DFT results

With HSE, we obtain for Ta on Ti's site in BaTiO3 (space group Amm2) (remark: further charges may be stable; By its imaginary polar vibration the perfect crystal would distort at 0 K, and these numbers are for the undistorted form) a luminescence band width at 300 K for capture of a hole by the defect with charge 0 of 0.64 eV. Calculations on the P<sub>Se</sub> defect in triclinic diarsenic triselenide (space group P-1) (site 2i at 0.23 0.38 0.24) with r²SCAN+rVV10 with HSE06 band edges yield a PL band width W(300 K) for electron capture by the 0 state of 0.35 eV. With r²SCAN with HSE06 band edges, we obtain for the Li<sub>Sr</sub> defect in orthorhombic Sr<sub>2</sub>ZnO<sub>3</sub> (space group Pnma) (site 4c at 0.22 0.25 0.95) (remark: further charges may be stable) a PL band width W(300 K) for electron capture by the 0 state of 0.55 eV. Calculations on the N<sub>S</sub> defect in tetragonal Mg<sub>5</sub>SeS<sub>4</sub> (space group I4/mmm) (site 4e at 0 0 0.3) with r²SCAN with HSE06 band edges yield a PL band width W(300 K) for electron capture by the 0 state of 0.61 eV.